Q: What does r2SCAN meta-GGA give for AgYSe$_2$ [P2$_1$2$_1$2$_1$]?
A: The highest polar LO phonon frequency is 229 cm-1.

Task: estimate the r²SCAN+U result for MoFe$_3$Sr$_4$O$_{12}$ [Im$\bar{3}$m].
Answer: mean Sr Bader volume 15.7 Å3, mean Fe Bader volume 7.1 Å3, mean Mo Bader volume 8.0 Å3 and mean O Bader volume 12.5 Å3

Q: What does DFT (PBEsol) give for Cd$_3$SSe$_2$ [P31m] (remark: without LO-TO splitting)?
A: The highest optical phonon frequency at Γ is 271 cm-1.

Task: estimate the r²SCAN + SOC result for Bi$_4$O$_4$Se$_3$ [Amm2] (remark: The undoped crystal's own electrons and holes change the coefficient by 10 μV/K or more up to 10¹⁹ per cm³ at 600 K and up to 10¹⁹ at 900 K, and the second set's often at heavier doping and lower temperature too. Those values hang on the gap, and on giving electrons and holes the same relaxation time. r2SCAN usually makes a gap too narrow. HSE06 gives these bands a gap of 0.71 eV).
Answer: undoped Seebeck coefficient at room temperature 243 uV/K, undoped Seebeck coefficient at 600 K 139 uV/K and undoped Seebeck coefficient at 900 K 87 uV/K

Task: estimate the r²SCAN + SOC result for Zn$_3$Ba$_2$As$_2$O$_2$ [I4/mmm] (remark: The undoped crystal's own electrons and holes change the coefficient by 10 μV/K or more up to 10¹⁸ per cm³ at 600 K and up to 10¹⁹ at 900 K, and the second set's often at heavier doping and lower temperature too. Those values, of which some even have their sign reversed, hang on the gap, and on giving electrons and holes the same relaxation time. r2SCAN usually makes a gap too narrow. HSE06 gives these bands a gap of 0.96 eV).
Answer: undoped Seebeck coefficient at room temperature -338 uV/K, undoped Seebeck coefficient at 600 K -247 uV/K and undoped Seebeck coefficient at 900 K -183 uV/K

Q: What does r²SCAN shifted to the HSE06 gap give for RbKZnSn [P21/m]?
A: The index of refraction at 589 nm along a principal axis tilted 36° from a is 3.43, the b-axis refractive index at 589 nm is 4.39 and the refractive index (589 nm, 53° from c) is 4.98.

Experimentally, TlInTe2 (I4/mcm) has a band gap of 0.86 eV (indirect).
Q: What does LC-ωPBE give for tetragonal thallium indium ditelluride (on the r2SCAN+rVV10 structure)?
A: The theoretical band gap is 4.88 eV.

Task: estimate the r²SCAN with HSE06 band edges result for a vacant zinc site (VZn) in zinc(II) sulfide [P3m1] (site 1b at 1/3 2/3 0.13).
Answer: (−1/−2) CTL above the VBM 1.32 eV and (−1/−2) CTL below the CBM 2.06 eV

Task: estimate the DFT (PBEsol) result for Li$_4$Cs$_4$Te$_3$S [I4mm].
Answer: low-frequency dielectric constant 9.8

Task: estimate the r2SCAN meta-GGA result for Ti2CuAu [P4mm].
Answer: mean atoms-in-molecules (AIM) charge on Ti 0.91 e, mean atoms-in-molecules (AIM) charge on Cu -0.54 e and mean atoms-in-molecules (AIM) charge on Au -1.19 e

Q: What does r2SCAN meta-GGA give for Ru$_2$CaGe$_2$ [I4/mmm]?
A: The TCR at room temperature is 0.36 % per K, the specific electrical resistance at 77 K is 4.2 μΩ·cm, the ρ$_{wire}$ (8 nm, 300 K, best of three axes) is 41 μΩ·cm, the electronic mean free path λ at room temperature weighted by contribution to the current is 9.9 nm, the Drude scattering time τ at room temperature is 21 fs and the electronic heat conductivity λ$_e$ at room temperature by the Wiedemann–Franz–Lorenz law is 28 W/mK.

Q: What does HSE06 hybrid DFT give for Ru$_8$Cr [I4/mmm]?
A: The volume is 13.1 Å³ per atom.

Q: What does HSE06 + SOC give for holes in RbBe2F5 [C2] (remark: The holes are so heavy that they may hop rather than move in bands, which the calculation assumes)?
A: The maximum PF/τ at room temperature is 14 ×10¹⁰ W/(m K² s), the maximum PF/τ at 600 K is 14 ×10¹⁰ W/(m K² s) and the maximum PF/τ at 900 K is 13 ×10¹⁰ W/(m K² s).

Task: estimate the r²SCAN+rVV10 with HSE06 band edges result for cubic YPtSb (110)/cubic Ar (110).
Answer: VBO (YPtSb − Ar) 7.96 eV and CBO (YPtSb − Ar) -1.81 eV

Task: estimate the r²SCAN+rVV10 result for nickel phosphorus triselenide [R$\bar{3}$].
Answer: 15 component of the elastic stiffness tensor in Voigt notation -3.2 GPa

Task: estimate the r²SCAN+rVV10 result for cubic HoMg (110) deposited on cubic Y$_2$O$_3$ (110) (remark: this method failed a lab check: work of separation).
Answer: W$_{sep}$ 1.95 J/m2